Calculated properties

Compound; Space group; Method; Unit cell volume [Å³]; Number of atoms in the cell
Ti4V4C3N; I4mm; PBEsol; 268.8; 24
YNiCuGe₂; I4̄m2; r²SCAN; 162.6; 10